Simulation summary

gallium orthovanadate (space group Cmcm), Cl dopant on an O site (Cl(O)), site 8f at 0 0.24 0.03, in the growth that favours it most
functional: r2SCAN with HSE06 band edges
remark: further charges may be stable
formation energy at the VBM for charge state 0: 2.29 eV

α-strontium carbodiimide, N self-interstitial (N(i)), in the growth that favours it most
functional: r2SCAN with HSE06 band edges
formation energy at the VBM for charge state +1: 2.26 eV
formation energy at the VBM for charge state 0: 4.23 eV
formation energy at the VBM for charge state -1: 6.89 eV
formation energy at the VBM for charge state -2: 10.24 eV
formation energy at the VBM for charge state -3: 14.70 eV

SrCaSi (space group Pnma), Li dopant on a Sr site (Li(Sr)), in the growth that favours it most
functional: r2SCAN with HSE06 band edges
formation energy at the VBM for charge state 0: 1.33 eV
formation energy at the VBM for charge state -1: 1.35 eV

antimony tritelluride (space group C2/m), Al dopant on a Sb site (Al(Sb)), site 4i at 0.24 0 0.68, in the growth that favours it most
functional: r2SCAN+rVV10 with HSE06 band edges
remark: further charges may be stable
formation energy at the VBM for charge state 0: 0.43 eV
formation energy at the VBM for charge state -2: 0.73 eV